First-principles data

Sr4Sn3O10 (space group I4/mmm, no. 139); DFT-r2SCAN; E_form -2.6 eV/atom
NpI2Br2 (space group P2/m, no. 10), 237Np Mössbauer spectroscopy; r2SCAN+rVV10; isomer shift at Np nuclei (NpAl2 standard) 3 mm/s